Simulation summary

With RPBE, we obtain for Pd3Zn23 in Pm, monoclinic (remark: −0.51 eV and −0.54 eV on other faces) a *CO adsorption energy ΔE from RPBE of -0.12 eV.